Simulation summary

Calculations on Cs3CuO (P63/mmc) with PET-OMAD-S+D3(BJ) (machine-learned potential) yield a unit cell volume (10 atoms) of 329.1 Å³. Calculations on γ-LiFeO2 (I41/amd) with PET-OMat-S (machine-learned potential) (remark: not the ground state) yield a unit cell volume of 148.3 Å³ and a number of formula units Z of 4. With PET-MAD-S 1.6 (machine-learned potential), we obtain for rhombohedral LaAlO3 a unit cell volume (hexagonal axes) of 324.0 Å³ and a number of formula units Z of 6. Calculations on BaAgSbSe3 (P21/m, monoclinic) with MS1 yield a unit cell volume of 342.8 Å³ and a number of atoms in the cell of 12. Calculations on YCrNbO7 (R-3, rhombohedral) with r²SCAN+rVV10 yield a unit cell volume (hexagonal axes) of 772.2 Å³ and a number of atoms in the cell of 60. With DFT-r2SCAN, we obtain for GeSiO(PO4)2 (P1, triclinic) a unit cell volume of 345.8 Å³, a number of formula units Z of 2 and a volume per atom of 13.30 Å³. Calculations on Mg2RhIn3 (R-3m, rhombohedral) with DFT (LDA) yield a unit cell volume (hexagonal axes) of 365.8 Å³, a number of formula units Z of 3 and a volume per atom of 20.32 Å³. With r²SCAN+D3(BJ), we obtain for SnTeS4 (P-1, triclinic) a unit cell volume (Z = 1) of 143.0 Å³. Calculations on Li2Pd2Be (Pm) with DFT-r2SCAN yield a unit cell volume (Z = 2) of 127.1 Å³. With SevenNet-0 (machine-learned potential), we obtain for MnIr2 (Cmcm, orthorhombic) (remark: not the ground state) a unit cell volume (Z = 4) of 164.8 Å³. Calculations on Ti2VGe2 (P4/mbm, tetragonal) with DFT-PBEsol yield a unit cell volume of 149.6 Å³ and a number of atoms in the cell of 10. With DFT-r2SCAN, we obtain for Ba8La (I4/mmm, tetragonal) a unit cell volume (Z = 2) of 1102 Å³ and a volume per atom of 61.22 Å³.